DFT results

compound; symmetry; method; remark; result
Al₈Au₄Ca; I4/mmm, #139; r²SCAN; -; unit cell volume (26 atoms) 451.8 Å³
Rb₂Lu₂Te₆O₁₆; P-1, #2; r²SCAN; -; "unit cell volume 480.5 Å³; number of atoms in the cell 26"
K2LiInP2; Cmce; r²SCAN; -; "unit cell volume (48 atoms) 1195 Å³; volume per atom 24.89 Å³"
C15 Co₂Ti; Fd-3m, #227; r²SCAN; -; "unit cell volume 299.0 Å³; number of formula units Z 8; volume per atom 12.46 Å³"
TaTiO₄; P-4m2, #115; MACE-MPA-0 (machine-learned potential); -; unit cell volume (6 atoms) 63.23 Å³
Sn2SSe3; P21/m; PET-OMAD-S+D3(BJ) (machine-learned potential); doubtful: it relaxed to a cell whose proportions differ from the given one's by over 8%; "unit cell volume 274.2 Å³; number of formula units Z 2; volume per atom 22.85 Å³"
Hf5SiN8; F-43m; GGA-PBE; -; unit cell volume (Z = 4) 706.5 Å³
GaHgCl₄; P-1, #2; PBEsol+D3(BJ); -; unit cell volume (Z = 2) 277.1 Å³
high-temperature tetragonal niobyl phosphate; -; r²SCAN; -; unit cell volume (14 atoms) 170.1 Å³
SnZrBa₂O₆; Fm-3m, #225; GGA-PBEsol; -; "unit cell volume (Z = 4) 573.3 Å³; volume per atom 14.33 Å³"
In₃ZnBa₄; P4/mmm, #123; r²SCAN; -; unit cell volume (Z = 1) 301.1 Å³
Sn₂Cd₂As₃P; Fmm2, #42; GGA-PBEsol; -; "unit cell volume 866.4 Å³; number of formula units Z 4"
W₂HgSmO₈; P2₁/c, #14; r²SCAN+rVV10; -; unit cell volume (Z = 4) 753.1 Å³
Sc3OsO; Cmcm; r²SCAN; -; "unit cell volume 320.4 Å³; number of formula units Z 4"
MoTa; Fd-3m, #227; LDA; -; "unit cell volume 256.7 Å³; number of atoms in the cell 16"
GaAlAsSb; Cc, #9; GGA-PBEsol; -; "unit cell volume 410.2 Å³; number of formula units Z 4"
SiGe₇; Amm2, #38; r²SCAN; -; "unit cell volume 379.8 Å³; number of formula units Z 2"
MgGe2; R-3m; r²SCAN; -; "unit cell volume (hexagonal axes) 186.5 Å³; number of atoms in the cell 9; volume per atom 20.72 Å³"
Ag₄Ga₃AlS₈O₃₂; C2/m, #12; r²SCANh; -; "unit cell volume 1174 Å³; number of formula units Z 2; volume per atom 12.23 Å³"
MgZn4O5; I4/mmm; PET-OMAD-S (machine-learned potential); -; "unit cell volume 192.9 Å³; number of formula units Z 2"
TiPbO₄; Cmmm, #65; HSE06; -; "unit cell volume 143.9 Å³; number of formula units Z 2; volume per atom 11.99 Å³"
CoIr₆Ru₅; Immm, #71; PET-OMat-S (machine-learned potential); -; "unit cell volume 333.7 Å³; number of formula units Z 2"
ErNa₃Cl₆; Pca2₁, #29; r²SCAN+rVV10; -; "unit cell volume 1982 Å³; number of formula units Z 8; volume per atom 24.77 Å³"
NaAgO; P4/nmm, #129; MACE-MPA-0 (machine-learned potential); -; "unit cell volume 92.64 Å³; number of formula units Z 2"